We ran r²SCAN+U and PBEsol+U on Al₄CoB₂O₁₀ [P2₁/c] and found that its highest polar LO phonon frequency is 1174 1/cm.

We ran r²SCAN+U and HSE06 on MnCuSr₃O₆ [C2/c] and found that its highest polar LO phonon frequency is 638 1/cm.

We ran r²SCAN+U on NiP₂O₇ [P2₁] and found that its highest polar LO phonon frequency is 1192 1/cm.

When melilite-type Be₂Ho₂SiO₇ is calculated with r2SCAN, the highest polar LO phonon frequency is 1108 1/cm.

When LiCeP₄O₁₂ (lithium cerium tetraphosphate) [C2/c] is calculated with r²SCAN+U and HSE06, the highest polar LO phonon frequency is 1332 1/cm.

When NiZnMgF₆ [P3̄1c] is calculated with r²SCAN+U and HSE06, the highest polar LO phonon frequency is 569 1/cm.

When LuPrSe₃ [Cmcm] is calculated with r²SCAN and r²SCAN+rVV10, the highest polar LO phonon frequency is 235 1/cm.

We ran r²SCAN and r²SCAN+rVV10 on SiSe (silicon monoselenide) [Cmc2₁] and found that its highest polar LO phonon frequency is 528 1/cm.